Simulation summary

BiInSe3 (Pnma) was studied in GGA-PBEsol (remark: without LO-TO splitting), where its ω_max(Γ) equals 204 cm⁻¹.